Calculated properties

When a vacant Dy site (Va_Dy) in tetragonal dysprosium niobate (DyNbO4) in I41/a, No. 88 is calculated with r2SCAN with HSE06 band edges (remark: further charges may be stable), the unpaired electrons outside 4f shells (charge +3) is 0.00, the unpaired electrons outside 4f shells (charge +2) is 1, the unpaired electrons outside 4f shells (charge +1) is 0.00, the unpaired electrons outside 4f shells (charge -1) is 0.00, the unpaired electrons outside 4f shells (charge -2) is 1 and the unpaired electrons outside 4f shells (charge -3) is 0.00.
We ran r2SCAN with HSE06 band edges on a Dy atom occupying a La lattice site (Dy_La) in tetragonal BaLa2ZnS5 in I4/mcm, No. 140 and found that its unpaired electrons outside 4f shells (charge +1) is 1 and its unpaired electrons outside 4f shells (charge 0) is 0.00.